HSE06 + SOC run on Ca3Al2Si2 [Immm], holes finished: Seebeck coefficient (1e+18 cm⁻³ doping, 900 K) = -2 μV K⁻¹, Seebeck coefficient (1e+19 cm⁻³ doping, 900 K) = -2 μV K⁻¹, Seebeck coefficient (1e+21 cm⁻³ doping, 900 K) = -6 μV K⁻¹